{"formula": "PrIr₂Ge₂", "sg": "P4/nmm, #129", "xc": "PBEsol", "volume of the conventional unit cell [Å³]": 178.7, "number of atoms in the cell": 10}
{"formula": "YZnPTe", "sg": "R3̄m, #166", "xc": "r2SCAN+D3(BJ)", "volume of the conventional unit cell (hexagonal axes, Z = 6) [Å³]": 599.3}
{"formula": "ordered Cd₀.₅Zn₀.₅F₂", "sg": "Cmmm, #65", "xc": "PET-OMAD-S+D3(BJ) (machine-learned potential)", "volume of the conventional unit cell (12 atoms) [Å³]": 158.8}
{"formula": "iridium monoboride (IrB)", "sg": "P6̄m2, #187", "xc": "r2SCAN", "volume of the conventional unit cell [Å³]": 21.52, "number of formula units Z": 1, "volume per atom [Å³]": 10.76}